{"compound": "Ca2Cu2AsSb", "space_group": "P-6m2", "system": "(10-10) biaxial strain, ε = +2.4%", "method": "DFT-LDA", "lowest optical phonon at the zone centre (negative if imaginary) [cm⁻¹]": 46.62}
{"compound": "HfZrCoSi2", "space_group": "I-4m2", "method": "r2SCAN meta-GGA", "bulk modulus [GPa]": 142}
{"compound": "Ca8PdPt5", "space_group": "I-4", "method": "r2SCAN meta-GGA", "formation energy [eV/atom]": -0.82}
{"compound": "Li3BS3", "space_group": "Pnma", "method": "r2SCAN meta-GGA", "static dielectric constant": 6.6}
{"compound": "perovskite NaMgH3", "method": "r2SCAN meta-GGA", "distance to the next valence band [eV]": 0.34}
{"compound": "Ga4InN5", "space_group": "Immm", "method": "PBE0", "volume [Å³/atom]": 10.0}
{"compound": "KCu3As2", "space_group": "C2/m", "method": "r2SCAN meta-GGA", "resistivity at 300 K of a square wire 8 nm wide in r2SCAN, with any correction for spin-orbit coupling [μΩ cm]": 23.2, "Drude lifetime of the electrons at 300 K in r2SCAN, with any correction for spin-orbit coupling [fs]": 9.8, "phonon-limited resistivity at 77 K by Ziman's formula [μΩ cm]": 7.56, "plasma energy in r2SCAN, with any correction for spin-orbit coupling [eV]": 3.67, "rise of the phonon-limited resistivity with temperature at 300 K in r2SCAN, with any correction for spin-orbit coupling [% per K]": 0.347, "ratio of the highest to the lowest resistivity by direction in r2SCAN, with any correction for spin-orbit coupling": 13.30}
{"compound": "HfZrO4", "space_group": "Pc", "system": "complex of a substitutional Si impurity at the Hf site and a substitutional Si impurity at the Hf site, alloy with ordered site occupancy", "method": "HSE06 hybrid DFT", "remark": "some electrons of Si_Hf–Si_Hf(-2) may be the host's own", "metastable transition level above valence band (-1/-2) [eV]": 4.38, "metastable transition level below conduction band (-1/-2) [eV]": 1.21}
{"compound": "YPSe2S2", "space_group": "P-1", "system": "electron carriers", "method": "r2SCAN with spin–orbit coupling", "highest power factor over relaxation time (300 K) [×10¹⁰ W/(m K² s)]": 8.7, "highest power factor over relaxation time (600 K) [×10¹⁰ W/(m K² s)]": 19, "highest power factor over relaxation time (900 K) [×10¹⁰ W/(m K² s)]": 28}
{"compound": "SnPO3F", "space_group": "P21/c", "system": "antisite F on the O sublattice, site 4e, (x, y, z) = (0.24, 0.58, 0.98), μ limit with the lowest defect E_form", "method": "r2SCAN+rVV10 with HSE06 band edges", "formation energy with Fermi level at valence band top (charge +1) [eV]": -1.48, "formation energy with Fermi level at valence band top (charge -1) [eV]": 3.96}
{"compound": "K2HgSiTe4", "space_group": "I-42m", "system": "+1.5% [001] uniaxial strain, lateral dimensions fixed", "method": "DFT (PBEsol)", "remark": "doubtful", "hole mass (harmonic mean over directions) [m_e]": 0.696}
{"compound": "Ag6BiF12", "space_group": "P-1", "method": "r2SCAN meta-GGA", "vibrational free energy (50 K) [meV/atom]": 32, "vibrational free energy (100 K) [meV/atom]": 27, "vibrational free energy (200 K) [meV/atom]": 5, "vibrational free energy (298 K) [meV/atom]": -27, "vibrational free energy (600 K) [meV/atom]": -167, "vibrational free energy (1000 K) [meV/atom]": -413}
{"compound": "RaAl4S7", "space_group": "Pmn21", "system": "300 K", "method": "r2SCAN meta-GGA", "frequency below which heat is carried in 100 nm grains (50%) [cm-1]": 115, "frequency below which heat is carried in 100 nm grains (90%) [cm-1]": 348}
{"compound": "KPuO2(CO3)", "space_group": "P63/mmc", "method": "r2SCAN+U", "formation energy [eV/atom]": -2.49}
{"compound": "BaYb2CuO5", "space_group": "Pnma", "method": "BLYP", "formation energy [eV/atom]": -2.45}
{"compound": "In2AlP3", "space_group": "I-4m2", "system": "electrons", "method": "HSE06 with spin–orbit coupling", "Seebeck coefficient at 600 K (doping 1e+18 per cm³) [μV/K]": -427, "Seebeck coefficient at 600 K (doping 1e+19 per cm³) [μV/K]": -260, "Seebeck coefficient at 600 K (doping 1e+20 per cm³) [μV/K]": -160, "Seebeck coefficient at 600 K (doping 1e+21 per cm³) [μV/K]": -79}